Computed values

Calculations on orthorhombic Ir3Sn2O10 in Cmmm with r2SCAN yield a unit cell volume (Z = 4) of 672.0 Å³ and a volume per atom of 11.20 Å³.